First-principles data

[GGA-PBEsol] rhombohedral Sc6InN7 (R-3m): cell volume V (hexagonal axes, 42 atoms) = 476.0 Å³, volume per atom = 11.33 Å³
[r2SCAN+rVV10] alpha-tin(II) selenide (Pnma): cell volume (Z = 4) = 218.3 Å³
[LAK] orthorhombic vanadium(III) oxide chloride (Pmmn): unit cell volume (Z = 2) = 101.4 Å³
[GGA-PBEsol] orthorhombic Ag2CuSnS4 (Fmm2): conventional cell volume (Z = 4) = 685.3 Å³
[GGA-PBEsol] cubic TiRhAgSn (F-43m): conventional cell volume (16 atoms) = 263.0 Å³
[SevenNet-0 (machine-learned potential)] orthorhombic BaPbMgF6 (Cmcm): cell volume (36 atoms) = 540.8 Å³
[r²SCAN] tetragonal Nb4W5Co (P4/mmm): conventional cell volume = 162.3 Å³, number of atoms in the cell = 10
[r²SCAN] trigonal Ba21OSe6S8F12 (P-31m): unit cell volume = 1361 Å³, number of atoms in the cell = 48
[r2SCAN+D3(BJ)] monoclinic La3Ru2Ge3 (C2/m): unit cell volume = 369.9 Å³, number of atoms in the cell = 16
[optB88-vdW] antiperovskite Ti3InN: unit cell volume (5 atoms) = 73.58 Å³
[GGA-PBEsol] hexagonal Ti3Ir3SiGe2 (P-62m): cell volume (9 atoms) = 132.3 Å³
[r2SCAN+rVV10] rhombohedral Lu2TaC2 (R-3m): volume of the unit cell (hexagonal axes) = 235.5 Å³, number of formula units Z = 3, volume per atom = 15.70 Å³
[r2SCAN+rVV10] Rb3Ag2PdCl9 (P-3m1): unit cell volume = 379.3 Å³, number of formula units Z = 1, volume per atom = 25.29 Å³
[r²SCAN] hexagonal Nb2AsN (P63/mmc): unit-cell volume (8 atoms) = 113.8 Å³
[r2SCAN+U] CrTiO3(OH) (Pmc21): cell volume V = 135.5 Å³, number of formula units Z = 2, volume per atom = 9.680 Å³
[GGA-PBEsol] Ga3Al2As2Sb3 (Imm2): cell volume = 524.9 Å³, number of formula units Z = 2, volume per atom = 26.25 Å³
[B3LYP] cubic AlSi28C3 (I-43m): unit cell volume (64 atoms) = 1184 Å³, volume per atom = 18.50 Å³
[r²SCAN] cubic potassium hexafluoropalladate(IV) (Fm-3m): unit cell volume = 548.7 Å³, number of atoms in the cell = 36, volume per atom = 15.24 Å³
[GGA-PBEsol] AlGa3Sb3Bi (Pmm2): cell volume = 235.9 Å³, number of formula units Z = 1
[r²SCAN] hexagonal YbIn2 (P63/mmc): unit cell volume = 157.0 Å³, number of atoms in the cell = 6
[PET-MAD-S 1.6 (machine-learned potential)] Be2Cd2STe3 (Pmm2): unit cell volume = 208.2 Å³, number of formula units Z = 1
[GGA-PBEsol] monoclinic Ca2N2Cl (C2/c): volume of the conventional unit cell (Z = 4) = 328.1 Å³
[GGA-PBEsol] orthorhombic Ca3In2Bi4 (Pnnm): unit cell volume (18 atoms) = 569.0 Å³
[HSE] ZnAl2SnO6 (R3): volume of the conventional unit cell (hexagonal axes) = 292.1 Å³, number of formula units Z = 3, volume per atom = 9.736 Å³
[GGA-PBEsol] Be2GeSiAs4 (P1): volume of the conventional unit cell = 309.0 Å³, number of atoms in the cell = 16
[RPBE] trigonal SnSi5C6 (P31m): conventional cell volume (12 atoms) = 138.6 Å³, volume per atom = 11.55 Å³
[r²SCAN] orthorhombic Ir3Pd (Pmmn): unit cell volume = 115.2 Å³, number of atoms in the cell = 8
[BEEF-vdW] cubic Mg6Si2N (Fm-3m): conventional cell volume (36 atoms) = 612.7 Å³
[HSE06+D3(BJ)] rhombohedral VSn2S6 (R-3): cell volume (hexagonal axes, Z = 3) = 543.5 Å³, volume per atom = 20.13 Å³
[PET-OMAD-S (machine-learned potential)] trigonal Ta4WHfC6 (P3m1): unit cell volume = 132.1 Å³, number of formula units Z = 1
[MACE-MPA-0 (machine-learned potential)] cubic ZrRuCoGe (P-43m): conventional cell volume (16 atoms) = 234.7 Å³, volume per atom = 14.67 Å³
[SevenNet-l3i5 (machine-learned potential)] hexagonal LaAuAl (P63/mmc): volume of the unit cell (6 atoms) = 148.9 Å³